Calculated properties

| Formula | Symmetry | Case | Functional | Result |
|---|---|---|---|---|
| Ca4Cu3Ga | Pmm2 | - | r²SCAN | states at the Fermi level per eV per atom of its element (Ca 3d) 0.50; states at the Fermi level per eV per atom of its element (Cu 3d) 0.068; states at the Fermi level per eV per atom of its element (Ga 4s) 0.030; states at the Fermi level per eV per atom of its element (Ga 4p) 0.89 |
| AgBi2SnSe4 | P2/m | - | r2SCAN+rVV10 | mean Bader charge (Ag) 0.37 e; mean Bader charge (Bi) 0.97 e; mean Bader charge (Sn) 0.87 e; mean Bader charge (Se) -0.79 e |
| BaS3 | P-421m | chlorine on the sulfur site (Cl_{S}), on the 4e position, fractional coordinates 0.18, 0.68, 0.48 | r2SCAN+rVV10 with HSE06 band edges | unpaired electrons (charge +1) 0.00; unpaired electrons (charge 0) 1; unpaired electrons (charge -1) 0.00 |
| Ba2Cu2Se5Zr | C2/m | - | r2SCAN+rVV10 | bulk over shear modulus 1.83; longitudinal sound speed 3.94 km/s; transverse sound speed 2.22 km/s; mean sound speed 2.47 km/s; Debye temperature 252 K; minimum lattice thermal conductivity 0.55 W/(m K) |
| CuIr3Si4Y2 | P-4m2 | - | r²SCAN | states at Fermi level with spin-orbit coupling 0.46 per eV per atom; cohesive energy with spin-orbit coupling 5.95 eV/atom |
| Bi2CaIr | P4/nmm | - | r2SCAN+rVV10 | nearest neighbours (Ir–Bi) 2.76 Å; nearest neighbours (Bi–Bi) 3.18 Å; nearest neighbours (Ca–Ir) 3.22 Å |
| ZnxCd1−xSe (x = 0.1875)/Zn0.375Cd0.25Mg0.375S0.125Se0.875 heterostructure, pseudomorphic on InP(001) | - | - | HSE06 with spin–orbit coupling | electron barrier from the first layer into the second 0.600 eV; hole barrier from the first layer into the second 0.342 eV; computed first layer's gap 1.46 eV; computed second layer's gap 2.40 eV |
| RbTe3UZn | P21/m | - | r2SCAN+rVV10 | computed band gap 0.11 eV |
| Pb7S6Te | R-3m | - | r²SCAN | formation energy -0.64 eV per atom |
| ZnSO4·H2O | C2/c | at 300 K | r²SCAN | frequency below which heat is carried (50%) 63 cm-1 |
| ErKO8S2 | P21/c | - | r²SCAN | distance to the next valence band 0.00 eV |
| Ac2BaN5Np | Immm | - | r2SCAN shifted to the HSE06 gap | computed onset above band gap 0.30 eV; onset of direct absorption at 10 per μm 2.28 eV; direct absorption at 589 nm 5.4 per μm; efficiency of an ideal solar cell 0.5 μm thick by direct absorption 24.3 % |
| Ba2Zn2Se3S | C2/m | - | GGA-PBEsol | formation energy -1.28 eV per atom |
| Pb3Ni2O5 | Cmmm | - | BEEF-vdW | density of states within about 0.2 eV of the Fermi level 0.504 states/eV per atom; spin polarisation near the Fermi level -29.91 %; largest spin moment on one atom 0.226 μB |
| C12H13NOS | P21 | - | r2SCAN+rVV10 | shear modulus 5.1 GPa; Young's modulus 13.2 GPa; Poisson ratio 0.29; density 1.39 g/cm³; hydrostatic bulk modulus 9.9 GPa; universal anisotropy index 1.2 |
| beta-O2Pb | P42/mnm | 600 K | r²SCAN | frequency below which heat is carried (50%) 67 cm-1; frequency below which heat is carried (90%) 195 cm-1 |
| CoPd2PtTe6 | R-3 | pressurized to 1 GPa | r²SCAN | change in volume -1.342 % |
| GeHgSe | C2/m | - | r2SCAN+rVV10 | reflectance (450 nm) 43 %; reflectance (550 nm) 43 %; reflectance (633 nm) 41 %; reflectance (650 nm) 40 % |
| AuFeI5K | C2/c | - | r2SCAN+U+rVV10 | computed least direct gap 1.28 eV; computed band gap with spin-orbit coupling 1.15 eV |
| Cu2HgSnSe2S2 | Fmm2 | -1.6% biaxial strain in the (001) plane | SevenNet-0 (machine-learned potential) | energy relative to the unstrained cell 2.059 meV/atom; mean in-plane stress, positive in tension -0.886 GPa |
| GePdSiTi | Pmn21 | lattice parameters set to TiNiGeSi values | r²SCAN | mean distance to the nearest neighbour 2.470 Å; mean distance from the Pd site to its 11 nearest neighbours 2.693 Å |
| Se4VZr2 | C2/m | - | r²SCAN | mean Bader basin volume (Zr) 14.2 Å³; mean Bader basin volume (V) 11.6 Å³; mean Bader basin volume (Se) 28.0 Å³ |
| ordered W0.5Mo0.5Te2 | P-6m2 | - | r2SCAN shifted to the HSE06 gap with spin–orbit coupling | computed onset above band gap 0.26 eV; onset of direct absorption at 10 per μm 1.66 eV; direct absorption at 589 nm 29 per μm; efficiency of an ideal solar cell 0.5 μm thick by direct absorption 24.2 % |
| K4LaSe8Tb3 | R-3m | - | r2SCAN+rVV10 | mean electron effective mass 0.60 electron masses |